First-principles data

## Cr3CoGa2 [P4/mmm], double counting: fixed, bands: pbesol, kelvin: 600
PBEsol+DMFT at 600 K with a fixed double counting, paramagnetic results
paramagnet's gap by DMFT: 0.0 eV
mass enhancement by DMFT: 2.18
electronic heat capacity coefficient γ by DMFT, per formula unit: 34.4 mJ/(mol K²)
paramagnet's largest lasting local moment along one axis by DMFT: 1.24 μB
largest instantaneous local moment along one axis by DMFT: 2.41 μB

## EuAu2GaAl [P4/nmm]
r2SCAN meta-GGA results
sizes of spin moments (with spin-orbit coupling, Eu): 6.77 μB

## WTe2 [P-6m2], -1% biaxial strain in the (0001) plane
r²SCAN+rVV10 results
hole mass (harmonic mean over directions): 0.612 m_e
energy relative to the unstrained cell: 2.597 meV/atom
mean in-plane stress, positive in tension: -1.576 GPa

## ScYPt2 [Amm2]
DFT (PBEsol) results
resistivity at 300 K: 21.6 μΩ cm